| crystal | space group | theory | remark | result |
|---|---|---|---|---|
| YThGeAs | R3m | r²SCAN+rVV10 | - | unit cell volume (hexagonal axes) 315.6 Å³; number of formula units Z 3; volume per atom 26.30 Å³ |
| full-Heusler ScAu2Al | - | r²SCAN | - | unit cell volume 281.0 Å³; number of atoms in the cell 16 |
| SrAg2Ge2 | I4/mmm | GGA-PBE | - | unit cell volume (Z = 2) 220.9 Å³ |
| Mn3TiN3 | P4/mmm | r²SCAN | - | unit cell volume 142.9 Å³; number of atoms in the cell 14 |
| MgCN2 | R-3m | TM | - | unit cell volume (hexagonal axes, Z = 3) 128.8 Å³ |
| Tl2ScTiTe4 | P2/m | r²SCAN | - | unit cell volume (Z = 1) 249.4 Å³; volume per atom 31.17 Å³ |
| NaFeO2 | C2/m | r²SCAN+rVV10 | doubtful | unit cell volume 82.85 Å³; number of atoms in the cell 8 |
| Ni5Pt4 | I4/mmm | r²SCAN | - | unit cell volume (Z = 2) 231.5 Å³ |
| Pb15OsTe24 | P1 | r²SCAN+rVV10 | - | unit cell volume 1334 Å³; number of formula units Z 1; volume per atom 33.35 Å³ |
| ZnSe | P42/mnm | vdW-DF3-opt2 | - | unit cell volume (Z = 4) 191.9 Å³ |
| BaZnOTe | Cmcm | HSE06 | - | unit cell volume (Z = 4) 379.0 Å³; volume per atom 23.69 Å³ |
| Pt4Pd6LiCu | I4/mmm | r²SCAN+SOC | - | unit cell volume (24 atoms) 346.3 Å³; volume per atom 14.43 Å³ |
| Ga2AlAs2P | Cm | GGA-PBEsol | - | unit cell volume 524.2 Å³; number of atoms in the cell 24 |
| Ni4In3Sn2Sb | P3m1 | OFR2 | - | unit cell volume (10 atoms) 183.4 Å³; volume per atom 18.34 Å³ |
| MnCoPd2 | Pmmm | PET-OMat-S (machine-learned potential) | - | unit cell volume 56.21 Å³; number of formula units Z 1; volume per atom 14.05 Å³ |
| La6WO12 | R-3 | HSE06 | - | unit cell volume (hexagonal axes) 907.4 Å³; number of formula units Z 3; volume per atom 15.92 Å³ |